Experiment gives GaN (P63mc) a cohesive energy of 4.48 eV per atom (wurtzite). We ran AFQMC on cohesion (with the RPA's size correction) on wurtzite gallium nitride and found that its atomisation energy per atom calculated with AFQMC is 4.606 eV/atom and its relative correlation contribution to the cohesive energy is 46 %.

When orthorhombic AlZn2O2N (Cmc21, no. 36) is calculated with AFQMC on cohesion (with the RPA's size correction), the atomisation energy per atom calculated with AFQMC is 4.53 eV/atom and the relative correlation contribution to the cohesive energy is 37 %.